magnesium vanadium oxide MgVO2 (R-3m), temperature: 300 by r²SCAN+U → Γ_4ph/Γ_total of heat-carrying phonons at room temperature (r2SCAN+U, BTE) 8.0 %, r2SCAN+U BTE phonon MFP at 50% thermal conductivity accumulation at room temperature 37.9 nm